Computed values

At the r2SCAN+rVV10 and r2SCAN level, As<sub>3</sub>Ba<sub>2</sub>Cd<sub>2</sub> (C2/m) shows an electron Frohlich coupling of 0.509, an electron polaron binding of 10 meV, an electron polaron mass of 0.26 m_e, a hole Frohlich coupling of 0.688, a hole polaron binding of 14 meV and a hole polaron mass of 0.42 m_e.